[r2SCAN+SOC] AuInMg2Se4 in I-42m, tetragonal: spin-splitting energy ΔE (VB) = 8 meV, conduction-band spin splitting = 0.00 meV, spin-splitting strength α in the conduction band = 0.28 eV Å
[r2SCAN] Cu14AgGa in Amm2: formation enthalpy = 0.02 eV atom⁻¹